Simulation summary

DFT-r2SCAN run on Al3NiPt2TiHf2 (Amm2) (remark: doubtful: the cell and its end members may not have kept one structure) finished: ΔH_mix relative to Hf3Pt2NiAl3 (P-62m) and Ti3Pt2NiAl3 (P-62m) = 9.823 meV per atom